| crystal | symmetry | system | method | remark | result |
|---|---|---|---|---|---|
| AuInI$_{2}$ | No. 12 | +1% [100] uniaxial strain | DFT-r2SCAN | - | longest distance from Au to its first shell of neighbours 2.937 Å |
| Cs3Co2Br8 | R-3m | - | DFT-HSE06 | - | calculated band gap 0.00 eV |
| Mo$_{2}$V$_{9}$ | No. 12 | Zr$_{V}$ center (site 3 of 5), Zr doping level: 3.7% | DFT-r2SCAN | - | lattice constant a 12.49 Å; lattice constant b 4.333 Å; lattice constant c 6.519 Å; mean distance from the doped site to its 14 nearest neighbours 2.874 Å; change in volume per atom 1.972 % |
| Al$_{2}$Au$_{4}$Zr$_{3}$ | No. 12 | - | DFT-r2SCAN | - | bulk modulus 137 GPa |
| R-3m RbDyO2(10-11) on I-42d AgInS2(110), fit 2 | - | - | r2SCAN+rVV10 | - | work of separation 0.722 J/m²; shortest distance across 2.04 Å; interface dipole -2.86 eV |
| U$_{2}$La$_{2}$S$_{9}$ | No. 51 | - | DFT-r2SCAN | - | net moment 0.27 μB per atom |
| GaTh$_{2}$ | No. 140 | - | DFT-r2SCAN | - | mean Bader charge (Th) 0.60 e; mean Bader charge (Ga) -1.20 e |
| HfLi$_{2}$Cs$_{2}$Te$_{4}$ | No. 21 | - | r2SCAN+rVV10 | - | hole mass (along b) 0.62 m_e; hole mass (along c) 0.77 m_e; hole mass (along a) 1.0 m_e |
| monoclinic MnSb$_{2}$S$_{4}$ | - | - | HSE06, on the structure from r2SCAN+rVV10 | - | electronic permittivity 8.62 |
| SmPbRbBr$_{6}$ | No. 163 | - | r2SCAN+rVV10 | 4f levels left out | calculated least direct gap 4.45 eV |
| Pd$_{3}$Zn$_{2}$O$_{8}$ | No. 12 | - | r2SCAN+U | - | shear modulus 30 GPa; Young's modulus 85 GPa |
| Zr$_{6}$Ag$_{7}$F$_{31}$ | No. 148 | - | DFT-HSE06 | - | electronic permittivity 2.74; refractive index 1.66; birefringence 0.008; reflectance below the gap 0.061; electronic polarisability 48.1 Å³ per formula unit |